Calculated properties

r2SCAN meta-GGA predicts that orthorhombic Zr2HfP in Cmcm has a real part of the dielectric constant at a wavelength of 633 nm of 2.2 and an imaginary part of the dielectric function at 633 nm of 25.
r2SCAN+rVV10 gives Cr(110) on C-ended Ti3AlC(001) (antiperovskite structure) an interface separation energy of 3.70 J/m², an effective work of adhesion min(W_sep, 2γ_metal) of 3.70 J/m² and a separation between the metal and substrate slabs of 1.68 Å.
DFT (PBEsol) gives tetragonal PdZrTiHf in P4mm a lowest optical-branch frequency at the BZ center (negative for an imaginary mode) of 104.4 cm^-1, a phonon resistivity ρ_ph perpendicular to c at T = 300 K of 33.70 micro-ohm cm, a phonon-limited resistivity along the c axis at 300 K of 47.44 micro-ohm cm, a dimensionless electron–phonon coupling λ_el-ph of 0.510 and an electron MFP at 300 K of 3.420 nm.
r2SCAN meta-GGA predicts that tetragonal Zn5Au4Mn in P4/mmm has a logarithmic derivative of the magnetic moment with respect to volume of 0.50 and a K of 123 GPa.
HSE06 with spin–orbit coupling predicts that electrons as charge carriers in triclinic C26H32N4O8Zn in P-1 has a Seebeck coefficient at 300 K and a carrier concentration of 1e+18 cm⁻³ of -683 uV/K, a Seebeck coefficient at 300 K and a carrier concentration of 1e+19 cm⁻³ of -485 uV/K, a Seebeck coefficient at 300 K and a carrier concentration of 1e+20 cm⁻³ of -286 uV/K and a Seebeck coefficient at 300 K and a carrier concentration of 1e+21 cm⁻³ of -96 uV/K.
r2SCAN+rVV10 predicts that orthorhombic ScAuTe2 in Amm2 has an average partial charge on gold by Bader partitioning of -0.46 e, an average partial charge on scandium by Bader partitioning of 1.66 e and an average partial charge on tellurium by Bader partitioning of -0.60 e.
MACE-MPA-0 (machine-learned potential) gives MnAl3 in Pm-3m (at 12 GPa) a lowest optical-branch frequency at the BZ center (negative for an imaginary mode) of 185.3 cm^-1.
r2SCAN meta-GGA predicts that monoclinic Pu2MgO8 in C2/m has an n-type DOS effective mass of 2.6 mₑ, an effective density of states for electrons at T = 300 K of 1e+20 per cm³, an energy difference from the first conduction band to the next with the same spin of 0.02 eV, a m_h* of 9.1 mₑ, a valence band DOS mass of 9.7 mₑ and a N_v at 300 K of 7.6e+20 per cm³.